Computed values

| Formula | Space group | Functional | Bulk elastic modulus [GPa] |
|---|---|---|---|
| AlGeTe3 | P-31m | r²SCAN+rVV10 | 29 |